BCoFe (space group No. 46); BLYP; unit cell volume: 112.2 Å³; number of atoms in the cell: 12
Hf2Au3Rh (space group P4mm); MACE-MPA-0 (machine-learned potential); unit cell volume: 108.6 Å³; number of atoms in the cell: 6